Compound, Space group, Functional, Result
CuPt, #166, DFT (PBE), unit cell volume (hexagonal axes) 168.3 Å³; number of atoms in the cell 12
NpTl2CsBr8, #10, r²SCAN+U, unit cell volume 496.4 Å³; number of formula units Z 1
BaMg30CrO32, P4/mmm, r²SCAN+U, unit cell volume 626.6 Å³; number of atoms in the cell 64; volume per atom 9.790 Å³
Nb, Im-3m, DFT (PBE), volume of the conventional unit cell 36.39 Å³; number of atoms in the cell 2
AlIr5Ta4, #47, r2SCAN meta-GGA, cell volume V 155.2 Å³; number of atoms in the cell 10; volume per atom 15.52 Å³
Ir, -, r2SCAN meta-GGA, unit-cell volume 57.22 Å³; number of atoms in the cell 4
Li5BiO5, P-1, r2SCAN meta-GGA, volume of the unit cell 230.8 Å³; number of formula units Z 2
PbK2PBr, #65, DFT (PBE), volume of the unit cell 369.4 Å³; number of atoms in the cell 10
YSe2, #71, r2SCAN meta-GGA, cell volume 309.8 Å³; number of formula units Z 4
MnZr4Si, #124, r2SCAN meta-GGA, conventional cell volume 238.9 Å³; number of formula units Z 2; volume per atom 19.91 Å³
Ba6Si2O9S, #225, r2SCAN meta-GGA, cell volume (72 atoms) 1461 Å³; volume per atom 20.29 Å³
RbLi2BrCl2, Immm, PET-OMAD-S+D3(BJ) (machine-learned potential), cell volume 269.8 Å³; number of atoms in the cell 12; volume per atom 22.49 Å³
GeSiC2, #156, DFT (PBEsol), volume of the conventional unit cell 88.75 Å³; number of formula units Z 2; volume per atom 11.09 Å³
Mn3Ti3C, #227, r2SCAN meta-GGA, unit-cell volume 1513 Å³; number of atoms in the cell 112
MgSc5N6, C2/m, r2SCAN meta-GGA, volume of the unit cell (24 atoms) 270.6 Å³
SnAc2Cl2, #164, r²SCAN+rVV10, volume of the unit cell 168.2 Å³; number of formula units Z 1